Task: estimate the PBEsol against the same mixture relaxed again result for Sc5Se6 [C2/m] (compare: mixture).
Answer: PBEsol energy relative to the mixture of competing phases -23 meV/atom